{"formula": "CrGe2", "sg": "I4/mmm", "case": "partner: GaN(10-10), face: (0 0 1)", "xc": "r2SCAN+rVV10 with HSE06's edges", "n-type Schottky barrier height on GaN(10−10) (r2SCAN+rVV10 with HSE06 band edges) [eV]": 1.15, "Schottky barrier E_F − E_V at the junction with GaN(10−10) (r2SCAN+rVV10, HSE06-corrected band edges) [eV]": 2.10}